Formula  Symmetry  Case  Functional  Result
Pt2Si  I4/mmm  -  r2SCAN  share of sunlight that a flat surface absorbs 33 %; plasmonic quality −ε1/ε2 at 633 nm 0.36; reflectance at 633 nm 64 %; transmittance of daylight through a film 10 nm thick 27 %
SnSb  F-43m  -  r2SCAN+rVV10  share of sunlight that a flat surface absorbs 56 %; plasmonic quality −ε1/ε2 at 633 nm 0.00; reflectance at 633 nm 34 %; transmittance of daylight through a film 10 nm thick 36 %; contrast of the reflectance between polarisations at 633 nm 0 points; ratio of the second-greatest to the greatest of the three principal plasma energies 1
CoSe2Cl2  P2/m  -  r2SCAN+rVV10  share of sunlight that a flat surface absorbs 61 %; plasmonic quality −ε1/ε2 at 1064 nm 0.00; reflectance at 1064 nm 54 %; transmittance of daylight through a film 10 nm thick 53 %; contrast of the reflectance between polarisations at 1064 nm 52 points
Nb3S4  P6_3/m  -  r2SCAN+rVV10  share of sunlight that a flat surface absorbs 57 %; plasmonic quality −ε1/ε2 at 633 nm 0.00; reflectance at 633 nm 40 %; transmittance of daylight through a film 10 nm thick 30 %; contrast of the reflectance between polarisations at 633 nm 3 points; ratio of the second-greatest to the greatest of the three principal plasma energies 0.32
Sr2PtAgP2  Pmma  -  r2SCAN+rVV10  share of sunlight that a flat surface absorbs 56 %; plasmonic quality −ε1/ε2 at 633 nm 0.00; reflectance at 633 nm 44 %
Pd5Cd4Si  P4/mmm  -  r2SCAN  share of sunlight that a flat surface absorbs 32 %; plasmonic quality −ε1/ε2 at 633 nm 1.00; reflectance at 633 nm 68 %; transmittance of daylight through a film 10 nm thick 41 %; contrast of the reflectance between polarisations at 633 nm 14 points; mean ε2 of the transitions between bands from 800 to 2500 nm 37.7
Mg2Zn3Al  P6_3/mmc  -  r2SCAN  share of sunlight that a flat surface absorbs 20 %; plasmonic quality −ε1/ε2 at 300 nm 2.93; reflectance at 300 nm 83 %; transmittance of daylight through a film 10 nm thick 10 %; contrast of the reflectance between polarisations at 300 nm 2 points
Li2Cd3  P4/mbm  -  r2SCAN  share of sunlight that a flat surface absorbs 19 %; plasmonic quality −ε1/ε2 at 300 nm 2.68; reflectance at 300 nm 78 %; transmittance of daylight through a film 10 nm thick 24 %; contrast of the reflectance between polarisations at 300 nm 2 points
BaPt2P2  P4/mmm  -  r2SCAN+rVV10  share of sunlight that a flat surface absorbs 52 %; plasmonic quality −ε1/ε2 at 633 nm 0.00; reflectance at 633 nm 43 %; transmittance of daylight through a film 10 nm thick 41 %; contrast of the reflectance between polarisations at 633 nm 2 points; ratio of the second-greatest to the greatest of the three principal plasma energies 1
SrMgHg2  P4/mmm  -  r2SCAN  share of sunlight that a flat surface absorbs 24 %; plasmonic quality −ε1/ε2 at 633 nm 1.81; reflectance at 633 nm 80 %; transmittance of daylight through a film 10 nm thick 43 %; contrast of the reflectance between polarisations at 633 nm 6 points
SrSn2As2  R-3m  wavelength: 633, thickness: 10  PBE  share of sunlight that a flat surface absorbs 50 %; share of daylight that a film 10 nm thick passes 17 %; width of the hyperbolic range of photon energy 0.00 eV
NaGeTe  P4/nmm  -  r2SCAN  share of sunlight that a flat surface absorbs 49 %; plasmonic quality −ε1/ε2 at 555 nm 0.00; reflectance at 555 nm 52 %; transmittance of daylight through a film 10 nm thick 26 %; contrast of the reflectance between polarisations at 555 nm 21 points